Simulation summary

r2SCAN+rVV10 predicts that trigonal Sn₃HgPb₂S₆ (#162) has a conventional cell volume of 293.6 Å³ and a number of atoms in the cell of 12. r2SCANh gives PbGe53 (F-43m) a conventional cell volume (Z = 4) of 4944 Å³. Stillinger-Weber (force field) predicts that monoclinic Cd₂Zn₂S₃Se (#8) has a conventional cell volume of 368.3 Å³ and a number of formula units Z of 2. r²SCAN predicts that Y2Ir3AuGe4 (P-4m2) has a conventional cell volume (10 atoms) of 182.4 Å³ and a volume per atom of 18.24 Å³. r2SCAN+U predicts that tetragonal Ba₂CoRhO₆ (#139) has a conventional cell volume of 256.8 Å³ and a number of atoms in the cell of 20. r²SCAN gives orthorhombic HfO₂ (#60) a conventional cell volume of 147.0 Å³, a number of atoms in the cell of 12 and a volume per atom of 12.25 Å³. r²SCAN gives tetragonal Mg₂WPd₉ (#123) a conventional cell volume (12 atoms) of 181.1 Å³ and a volume per atom of 15.09 Å³. r²SCAN predicts that triclinic FeSi₁₅(CN₂)₈N₁₆ (#1) has a conventional cell volume of 733.6 Å³ and a number of atoms in the cell of 56. GGA-PBEsol gives tetragonal Sr₂NiO₃Cl (#129) a conventional cell volume (14 atoms) of 208.1 Å³. r²SCAN gives orthorhombic ZrO₂ (#62) a conventional cell volume (12 atoms) of 172.6 Å³ and a volume per atom of 14.38 Å³. r²SCAN predicts that rhombohedral Pt₂TeSe (#160) has a conventional cell volume (hexagonal axes) of 263.6 Å³, a number of formula units Z of 3 and a volume per atom of 21.97 Å³. GGA-PBEsol predicts that trigonal Ga₂NSb (#156) has a conventional cell volume of 74.98 Å³ and a number of atoms in the cell of 4. PET-OMat-S (machine-learned potential) predicts that orthorhombic Al₄P₃Sb (#25) has a conventional cell volume (8 atoms) of 183.0 Å³. r²SCAN predicts that In2AlP3 (I-4m2) has a conventional cell volume of 286.3 Å³, a number of formula units Z of 2 and a volume per atom of 23.86 Å³. r²SCAN predicts that trigonal Ca₃O₂(CN₂) (#164) has a conventional cell volume of 110.8 Å³ and a number of atoms in the cell of 8. GGA-PBE gives monoclinic GeSi₃O₈ (#12) a conventional cell volume (24 atoms) of 202.7 Å³. r²SCAN gives monoclinic CaFe₂PdO₆ (#15) a conventional cell volume (Z = 4) of 486.8 Å³. PBE+D3(BJ) predicts that trigonal LiBO₂ (#156) has a conventional cell volume of 29.72 Å³ and a number of formula units Z of 1. GGA-PBEsol gives orthorhombic AgCu₃In₂ (#38) a conventional cell volume of 186.9 Å³, a number of atoms in the cell of 12 and a volume per atom of 15.57 Å³. r²SCAN predicts that orthorhombic Ti₃Pt₄Cu (#51) has a conventional cell volume (Z = 2) of 237.9 Å³ and a volume per atom of 14.87 Å³. r2SCAN+D3(BJ) predicts that NbMo2S3Se3 (P3m1) has a conventional cell volume of 175.6 Å³ and a number of atoms in the cell of 9. r²SCAN gives orthorhombic TaWGe (#46) a conventional cell volume of 191.9 Å³, a number of atoms in the cell of 12 and a volume per atom of 15.99 Å³. SevenNet-l3i5 (machine-learned potential) gives Mg2SiO4 (Fd-3m) a conventional cell volume of 540.8 Å³ and a number of formula units Z of 8. GGA-PBEsol predicts that rhombohedral Mg₄ZnSe₅ (#166) has a conventional cell volume (hexagonal axes) of 595.4 Å³ and a number of formula units Z of 3.